First-principles data

Zr6PtPb2 (space group P-62m) by isotropic Eliashberg theory in r2SCAN → isotropic Eliashberg T$_c$ 1.1 K